DFT results

1. monoclinic Rb2Bi2(SeO3)3F2 (Cm, No. 8): DFT (r2SCAN) (remark: signs depend on the cell's orientation) ions' part of the Pockels coefficient (r62) -19.1 pm/V, ions' part of the Pockels coefficient (r42) 11.7 pm/V, ions' part of the Pockels coefficient (r23) 4.66 pm/V, ions' part of the Pockels coefficient (r21) -4.20 pm/V, ions' part of the Pockels coefficient (r53) -2.66 pm/V, ions' part of the Pockels coefficient (r31) -2.58 pm/V
2. orthorhombic Ba5HfN4F2 (Amm2, No. 38): DFT (r2SCAN) (remark: signs depend on the cell's orientation) ions' part of the Pockels coefficient (r42) 6.11 pm/V, ions' part of the Pockels coefficient (r23) 4.63 pm/V, ions' part of the Pockels coefficient (r51) -3.41 pm/V, ions' part of the Pockels coefficient (r33) -3.96 pm/V, ions' part of the Pockels coefficient (r13) -0.71 pm/V